Simulation summary

CePuO5 (C2/c, #15) was studied in r2SCAN+U, where its mean Bader charge (Ce) equals 2.47 e, its mean Bader charge (Pu) equals 2.75 e and its mean Bader charge (O) equals -1.04 e.

Ca2MnIr3 (R-3m, #166) was studied in r²SCAN, where its mean Bader charge (Ca) equals 1.35 e, its mean Bader charge (Mn) equals 0.62 e and its mean Bader charge (Ir) equals -1.10 e.

Y2CoIn8 (P4/mmm, #123) was studied in r²SCAN, where its mean Bader charge (Y) equals 1.46 e, its mean Bader charge (Co) equals -0.48 e and its mean Bader charge (In) equals -0.31 e.

Na2SnBr6 (P-31m, #162) was studied in r2SCAN+rVV10, where its mean Bader charge (Na) equals 0.87 e, its mean Bader charge (Sn) equals 1.80 e and its mean Bader charge (Br) equals -0.59 e.

Sr2MnReO6 (P21/c, #14) was studied in r2SCAN+U, where its mean Bader charge (Sr) equals 1.64 e, its mean Bader charge (Mn) equals 1.57 e, its mean Bader charge (Re) equals 2.80 e and its mean Bader charge (O) equals -1.27 e.

RbInAl2Cl8 (R-3, #148) was studied in r2SCAN+rVV10, where its mean Bader charge (Rb) equals 0.89 e, its mean Bader charge (In) equals 0.85 e, its mean Bader charge (Al) equals 2.46 e and its mean Bader charge (Cl) equals -0.83 e.

Within r²SCAN, Y4PdAg3 (P4/mmm, #123) is found to have a mean Bader charge (Y) of 1.61 e, a mean Bader charge (Pd) of -1.79 e and a mean Bader charge (Ag) of -1.55 e.

Within r²SCAN, Au3Zn13 (Amm2, #38) is found to have a mean Bader charge (Au) of -0.81 e and a mean Bader charge (Zn) of 0.19 e.

Within r²SCAN, Sr2Cu12Zn5 (R-3m, #166) is found to have a mean Bader charge (Sr) of 1.35 e, a mean Bader charge (Cu) of -0.25 e and a mean Bader charge (Zn) of 0.05 e.

YHfSi (P4/nmm) was studied in r²SCAN, where its mean Bader charge (Y) equals 1.57 e, its mean Bader charge (Hf) equals 0.64 e and its mean Bader charge (Si) equals -2.22 e.

Within r²SCAN, Ca2PdAu3Zn4 (P-4m2, #115) is found to have a mean Bader charge (Ca) of 1.46 e, a mean Bader charge (Pd) of -0.51 e, a mean Bader charge (Au) of -1.12 e and a mean Bader charge (Zn) of 0.23 e.

Within r²SCAN, Au2Zn2Sn (P4/mbm, #127) is found to have a mean Bader charge (Au) of -0.74 e, a mean Bader charge (Zn) of 0.51 e and a mean Bader charge (Sn) of 0.44 e.

Within r²SCAN, Ni2Rh3Pt3 (Pmmm) is found to have a mean Bader charge (Ni) of 0.43 e, a mean Bader charge (Rh) of 0.05 e and a mean Bader charge (Pt) of -0.34 e.

C4H6ClN3Zn (P21/c, #14) was studied in r2SCAN+rVV10, where its mean Bader charge (Zn) equals 1.23 e, its mean Bader charge (C) equals 0.53 e, its mean Bader charge (N) equals -1.03 e, its mean Bader charge (H) equals 0.07 e and its mean Bader charge (Cl) equals -0.68 e.

Within r2SCAN+rVV10, NaTaOCl4 (C2, #5) is found to have a mean Bader charge (Na) of 0.91 e, a mean Bader charge (Ta) of 2.79 e, a mean Bader charge (O) of -1.18 e and a mean Bader charge (Cl) of -0.63 e.

NaMg4(AsO4)3 (I-42d, #122) was studied in r²SCAN, where its mean Bader charge (Na) equals 0.88 e, its mean Bader charge (Mg) equals 1.78 e, its mean Bader charge (As) equals 2.84 e and its mean Bader charge (O) equals -1.37 e.

Sr2NiSi3 (Fmmm, #69) was studied in r²SCAN, where its mean Bader charge (Sr) equals 1.37 e, its mean Bader charge (Ni) equals -0.75 e and its mean Bader charge (Si) equals -0.67 e.

PrPdIn2 (I4mm, #107) was studied in r²SCAN, where its mean Bader charge (Pr) equals 1.42 e, its mean Bader charge (Pd) equals -1.06 e and its mean Bader charge (In) equals -0.18 e.

RbLaTe4 (P4/nbm, #125) was studied in r2SCAN+rVV10, where its mean Bader charge (Rb) equals 0.79 e, its mean Bader charge (La) equals 1.70 e and its mean Bader charge (Te) equals -0.62 e.

ScIr3B4 (P63/m) was studied in r²SCAN, where its mean Bader charge (Sc) equals 1.70 e, its mean Bader charge (Ir) equals -0.63 e and its mean Bader charge (B) equals 0.05 e.

Pd5Pt4In4 (I4/m) was studied in r²SCAN, where its mean Bader charge (Pd) equals -0.31 e, its mean Bader charge (Pt) equals -0.49 e and its mean Bader charge (In) equals 0.88 e.

Within r²SCAN, Pa2O4Te (R-3m, #166) is found to have a mean Bader charge (Pa) of 2.82 e, a mean Bader charge (O) of -1.21 e and a mean Bader charge (Te) of -0.79 e.

Within r²SCAN, TaMn4Al (F-43m, #216) is found to have a mean Bader charge (Ta) of 0.69 e, a mean Bader charge (Mn) of -0.42 e and a mean Bader charge (Al) of 0.98 e.

Ba2HgBr6 (P21/c) was studied in r2SCAN+rVV10, where its mean Bader charge (Ba) equals 1.58 e, its mean Bader charge (Hg) equals 0.72 e and its mean Bader charge (Br) equals -0.65 e.

Within r2SCAN+rVV10, Ca3Zn2Sb4 (C2/m, #12) is found to have a mean Bader charge (Ca) of 1.41 e, a mean Bader charge (Zn) of 0.20 e and a mean Bader charge (Sb) of -1.16 e.

Within r²SCAN, NbVIr2 (P4/mmm, #123) is found to have a mean Bader charge (Nb) of 1.18 e, a mean Bader charge (V) of 1.26 e and a mean Bader charge (Ir) of -1.22 e.

Within r²SCAN, Ba2HfNbN4 (P4mm, #99) is found to have a mean Bader charge (Ba) of 1.32 e, a mean Bader charge (Hf) of 2.22 e, a mean Bader charge (Nb) of 2.13 e and a mean Bader charge (N) of -1.75 e.

MnCuAu (I4mm, #107) was studied in r²SCAN, where its mean Bader charge (Mn) equals 0.88 e, its mean Bader charge (Cu) equals -0.04 e and its mean Bader charge (Au) equals -0.84 e.

Within r2SCAN+rVV10, Ca2Co (Pnma) is found to have a mean Bader charge (Ca) of 0.91 e and a mean Bader charge (Co) of -1.82 e.

Within r2SCAN+U, Cs4RbNp3O12 (I4/mmm) is found to have a mean Bader charge (Cs) of 0.86 e, a mean Bader charge (Rb) of 0.88 e, a mean Bader charge (Np) of 2.86 e and a mean Bader charge (O) of -1.07 e.

Li2MgHfSe4 (P2/m, #10) was studied in r²SCAN, where its mean Bader charge (Li) equals 0.91 e, its mean Bader charge (Mg) equals 1.69 e, its mean Bader charge (Hf) equals 2.14 e and its mean Bader charge (Se) equals -1.41 e.

beta-YF3-type GdF3 was studied in r²SCAN, where its mean Bader charge (Gd) equals 2.38 e and its mean Bader charge (F) equals -0.79 e.